Computed values

We ran HSE06 with spin-orbit coupling on CsTlPo2 (space group I4/mcm, No. 140) and found that its spin–orbit lowering of the HSE06 gap E_g is 0.50 eV. When AgBiSnSe3 (space group P3m1, No. 156) is calculated with HSE06 with spin-orbit coupling, the spin–orbit lowering of the HSE06 gap E_g is 0.43 eV.